Computed values

Calculations on bischofite (MgCl2·6H2O) with r2SCAN+rVV10 yield an electron effective mass along [010] of 0.47 m₀ and an effective electron mass m*_e (⊥ to that direction) of 0.46 m₀.
Calculations on C3H12B5NO10 (P-1) with r2SCAN+rVV10 yield an electron effective mass m_e* at 13° to [1−11] of 0.77 m₀, an electron effective mass m_e* at 4° to [11−1] of 0.98 m₀ and an electron effective mass m_e* at 8° to [011] of 1.2 m₀.
Calculations on Sr(VO)2(PO4)2·4H2O (Cc) with r2SCAN+U yield an electron effective mass along a of 7.2 m₀ and an electron effective mass along [010] of 7.7 m₀.
Calculations on LiCeOTe (P4/nmm) with r2SCAN meta-GGA yield an ab-plane effective electron mass of 4.3 m₀.